Calculated properties

Crystal, Method, Remark, Result
monolayer arsenene on Pt3Sn(111), r²SCAN+rVV10, -, unrelaxed work of adhesion 1.48 J m-2; interface distance d 2.46 Å; contact work function 5.00 eV; change in vacuum level upon adsorption of the 2D material -0.548 eV
monolayer InSe on Co(0001), r²SCAN+rVV10, -, unrelaxed work of adhesion 0.923 J m-2; interface distance d 2.33 Å; contact work function 5.18 eV; change in vacuum level upon adsorption of the 2D material -0.755 eV
monolayer BiOI on Al(111), r²SCAN+rVV10, -, unrelaxed work of adhesion 0.295 J m-2; interface distance d 3.583 Å; contact work function 4.124 eV; change in vacuum level upon adsorption of the 2D material 0.262 eV
monolayer GaTe on WSi2(110), r²SCAN+rVV10, -, unrelaxed work of adhesion 0.896 J m-2; interface distance d 2.73 Å; contact work function 4.26 eV
monolayer SnO on Fe(110), r²SCAN+rVV10, -, unrelaxed work of adhesion 1.751 J m-2; interface distance d 2.345 Å; contact work function 4.925 eV; change in vacuum level upon adsorption of the 2D material -1.078 eV
ML antimonene/TaS₂ interface, r²SCAN+rVV10, -, unrelaxed work of adhesion 0.313 J m-2; interface distance d 3.26 Å; contact work function 6.11 eV; change in vacuum level upon adsorption of the 2D material -1.01 eV
monolayer InSe on Pb(111), r²SCAN+rVV10, -, unrelaxed work of adhesion 0.352 J m-2; interface distance d 3.324 Å; contact work function 3.791 eV; change in vacuum level upon adsorption of the 2D material 0.388 eV
monolayer MoS2 on Ag(100), r²SCAN+rVV10, -, unrelaxed work of adhesion 0.772 J m-2; interface distance d 2.602 Å; contact work function 4.360 eV
ML SnO/Bi(0001) interface, r²SCAN+rVV10, -, unrelaxed work of adhesion 0.319 J m-2; interface distance d 2.96 Å; contact work function 4.13 eV; change in vacuum level upon adsorption of the 2D material -0.161 eV
ML GaTe/NbS₂ interface, r²SCAN+rVV10, -, unrelaxed work of adhesion 0.292 J m-2; interface distance d 3.39 Å; contact work function 6.29 eV; change in vacuum level upon adsorption of the 2D material -1.07 eV
ML GeS/Cd(0001) interface, r²SCAN+rVV10, -, unrelaxed work of adhesion 0.497 J m-2; interface distance d 3.093 Å; contact work function 3.889 eV; change in vacuum level upon adsorption of the 2D material 0.111 eV
ML arsenene/Ag(110) interface, r²SCAN+rVV10, -, unrelaxed work of adhesion 0.826 J m-2; interface distance d 2.426 Å; contact work function 4.189 eV; change in vacuum level upon adsorption of the 2D material -0.040 eV
ML MoTe₂/Rh(111) interface, r²SCAN+rVV10, -, unrelaxed work of adhesion 1.69 J m-2; interface distance d 2.40 Å; contact work function 5.24 eV; change in vacuum level upon adsorption of the 2D material -0.830 eV
ML h-BN/NbSe₂ interface, r²SCAN+rVV10, -, unrelaxed work of adhesion 0.270 J m-2; interface distance d 3.442 Å; contact work function 5.778 eV; change in vacuum level upon adsorption of the 2D material -0.197 eV
ML ZrS₂/Os(0001) interface, r²SCAN+rVV10, -, unrelaxed work of adhesion 1.699 J m-2; interface distance d 2.222 Å; contact work function 5.392 eV; change in vacuum level upon adsorption of the 2D material -0.078 eV
ML GaSe/Nb(110) interface, r²SCAN+rVV10, the sheet didn't stay whole, unrelaxed work of adhesion 3.44 J m-2; interface distance d 2.19 Å; contact work function 4.71 eV; change in vacuum level upon adsorption of the 2D material 0.0137 eV
ML SnS₂/PtTe interface, r²SCAN+rVV10, -, unrelaxed work of adhesion 0.271 J m-2; interface distance d 3.40 Å; contact work function 4.79 eV; change in vacuum level upon adsorption of the 2D material 0.409 eV
ML phosphorene/VS₂ interface, r²SCAN+rVV10, -, unrelaxed work of adhesion 0.346 J m-2; interface distance d 3.25 Å; contact work function 5.67 eV; change in vacuum level upon adsorption of the 2D material -0.435 eV